{"formula": "a-La2Si2O7", "case": "F_O defect, averaged over sites", "xc": "r2SCAN", "remark": "the same calculation in HSE06 failed its lab check; a learned potential made the glass", "(+1/0) level relative to the valence band maximum [eV]": 4.20, "(0/-1) level relative to the valence band maximum [eV]": 3.72, "(+1/-1) level relative to the valence band maximum [eV]": 3.96}
{"formula": "Rb2CdPb intermetallic", "sg": "Cmcm", "xc": "HSE06+D3", "ΔE_f [eV/atom]": -0.2}
{"formula": "C4H6N4O", "sg": "P2_1/c", "xc": "r2SCAN+rVV10", "2p orbital population per C atom (occupied states)": 2.4, "occupied C 2p band centre relative to the VBM [eV]": -5.66, "1s orbital population per H atom (occupied states)": 0.5, "occupied H 1s band centre relative to the VBM [eV]": -8.30, "2p orbital population per O atom (occupied states)": 4.8, "occupied O 2p band centre relative to the VBM [eV]": -3.66}
{"formula": "Zr2Ti2Zn intermetallic", "sg": "C2/c", "xc": "r2SCAN", "remark": "metallic, and in good metals electrons carry most of the heat", "bulk modulus divided by modulus of rigidity": 2.76, "longitudinal sound velocity [km s⁻¹]": 4.85, "shear wave velocity [km s⁻¹]": 2.40, "mean sound speed [km s⁻¹]": 2.69, "θ_D [K]": 301, "lower limit of lattice thermal conductivity [W/(m K)]": 0.76}
{"formula": "PrNi3", "sg": "R-3m", "xc": "r2SCAN", "second-order elastic constant C11 [GPa]": 198, "second-order elastic constant C12 [GPa]": 110, "second-order elastic constant C13 [GPa]": 88.3, "second-order elastic constant C33 [GPa]": 200, "second-order elastic constant C44 [GPa]": 48.6, "second-order elastic constant C14 [GPa]": 6.2}
{"formula": "Al0.1875Ga0.8125As0.25Sb0.75/In0.75Ga0.25As heterostructure (substrate: InP(001))", "xc": "HSE06 with spin–orbit coupling", "conduction band offset E_c(second layer) − E_c(first layer) [eV]": -0.940, "valence band offset E_v(first layer) − E_v(second layer) [eV]": 0.484, "computed E_g(first layer) [eV]": 0.905, "computed E_g(second layer) [eV]": 0.448}
{"formula": "B-niobium(V) oxide", "sg": "C2/c", "case": "V_O defect, 8f (0.11, 0.45, 0.97)", "xc": "r2SCAN with HSE06 band edges", "remark": "further charges may be stable", "number of unpaired electrons per defect of charge +2": 0.00, "number of unpaired electrons per defect of charge +1": 1}
{"formula": "Rb2PdI2Br4", "sg": "I4/mmm", "xc": "r2SCAN+rVV10", "G [GPa]": 6.6, "elastic modulus [GPa]": 17.8, "ν": 0.35, "density ρ [g/cm³]": 4.70, "bulk modulus −V(∂P/∂V) [GPa]": 19.0, "universal elastic anisotropy (A_U)": 14}
{"formula": "strontium tin nitride (Sr6Sn2N)", "sg": "P-3m1", "xc": "r2SCAN", "electron population outside the atomic regions per formula unit": 0.38}
{"formula": "palladium indium phosphide (Pd5InP)", "sg": "P4/mmm", "xc": "r2SCAN", "N_4d(E_F) of Pd in states/(eV·Pd atom)": 0.11, "N_5s(E_F) of In in states/(eV·In atom)": 0.048, "N_5p(E_F) of In in states/(eV·In atom)": 0.15, "N_3p(E_F) of P in states/(eV·P atom)": 0.19}
{"formula": "CuAl2-type dichromium boride", "case": "(1 0 1) surface plane, ISPIN = 1", "xc": "r2SCAN", "electron work function [eV]": 4.2, "measured": "Cr2B (phase not stated): work function 2.58 eV (298 K)"}
{"formula": "ruthenium palladium silicide (RuPdSi4)", "sg": "R-3m", "xc": "r2SCAN", "unit-cell parameter a [angstrom]": 4.027, "unit-cell parameter c [angstrom]": 19.68, "density ρ [g/cm³]": 5.764, "mean distance to the closest neighbouring atom [angstrom]": 2.437}
{"formula": "Cu2SnF8", "sg": "C2/m", "xc": "r2SCAN+U", "computed minimum vertical gap between the valence and conduction bands [eV]": 2.87, "computed band-gap energy (incl. SOC) [eV]": 2.51}
{"formula": "mercury selenide (Hg5Se)", "sg": "C2/m", "xc": "HSE06", "computed energy gap [eV]": 0.0}
{"formula": "strontium thulium tantalum oxide (Sr2TmTaO6)", "sg": "P2_1/c", "case": "at T = 300 K", "xc": "r2SCAN", "lattice contribution to the thermal conductivity parallel to a [W/(m K)]": 3.4, "b-axis lattice thermal conductivity [W/(m K)]": 3.4, "lattice thermal conductivity along the c axis [W/(m K)]": 3.5}
{"formula": "Cd2SO", "sg": "Cm", "xc": "LDA", "ΔH_mix relative to CdS (P63mc) and CdO (P63mc) [meV per atom]": 53.52}